DFT results

Task: estimate the r2SCAN+rVV10 result for triclinic K4Ta2S11 (space group P-1, triclinic).
Answer: Pugh ratio (K/G) 2.09, longitudinal wave speed c_L 2.85 km/s, v_t 1.54 km/s, mean acoustic wave velocity 1.72 km/s, Debye temperature 173 K and amorphous limit of the lattice thermal conductivity 0.38 W m-1 K-1

Q: What does DFT (r2SCAN) give for Na3LiWO5 (space group P-1)?
A: The Pugh ratio (K/G) is 1.47, the longitudinal wave speed c_L is 5.12 km/s, the v_t is 3.06 km/s, the mean acoustic wave velocity is 3.39 km/s, the Debye temperature is 449 K and the amorphous limit of the lattice thermal conductivity is 1.2 W m-1 K-1.

Task: estimate the r2SCAN+rVV10 result for triclinic ZnF6 (space group P-1, triclinic).
Answer: Pugh ratio (K/G) 2.42, longitudinal wave speed c_L 3.39 km/s, v_t 1.75 km/s, mean acoustic wave velocity 1.96 km/s, Debye temperature 252 K and amorphous limit of the lattice thermal conductivity 0.71 W m-1 K-1

Task: estimate the DFT (r2SCAN) result for monoclinic NaSr2IO6 (space group P21/c, monoclinic).
Answer: Pugh ratio (K/G) 1.72, longitudinal wave speed c_L 5.27 km/s, v_t 3.02 km/s, mean acoustic wave velocity 3.35 km/s, Debye temperature 418 K and amorphous limit of the lattice thermal conductivity 1.1 W m-1 K-1

Q: What does DFT (r2SCAN) give for tetragonal La2Pt3AuGa4 (space group P-4m2, tetragonal) (remark: metallic, and in good metals electrons carry most of the heat)?
A: The Pugh ratio (K/G) is 6.50, the longitudinal wave speed c_L is 3.62 km/s, the v_t is 1.29 km/s, the mean acoustic wave velocity is 1.47 km/s, the Debye temperature is 161 K and the amorphous limit of the lattice thermal conductivity is 0.47 W m-1 K-1.

Task: estimate the DFT (r2SCAN) result for SrRuRhGe2 (space group I-4m2) (remark: metallic, and in good metals electrons carry most of the heat).
Answer: Pugh ratio (K/G) 1.50, longitudinal wave speed c_L 4.73 km/s, v_t 2.81 km/s, mean acoustic wave velocity 3.11 km/s, Debye temperature 347 K and amorphous limit of the lattice thermal conductivity 0.81 W m-1 K-1

Task: estimate the DFT (r2SCAN) result for hexagonal Y3Ag3Ge2Si (space group P-62m, hexagonal) (remark: metallic, and in good metals electrons carry most of the heat).
Answer: Pugh ratio (K/G) 1.57, longitudinal wave speed c_L 4.97 km/s, v_t 2.92 km/s, mean acoustic wave velocity 3.23 km/s, Debye temperature 352 K and amorphous limit of the lattice thermal conductivity 0.81 W m-1 K-1

Q: What does r2SCAN+rVV10 give for monoclinic Ba3Ni2Sb4 (space group C2/m, monoclinic) (remark: metallic, and in good metals electrons carry most of the heat)?
A: The Pugh ratio (K/G) is 1.68, the longitudinal wave speed c_L is 3.26 km/s, the v_t is 1.88 km/s, the mean acoustic wave velocity is 2.08 km/s, the Debye temperature is 196 K and the amorphous limit of the lattice thermal conductivity is 0.39 W m-1 K-1.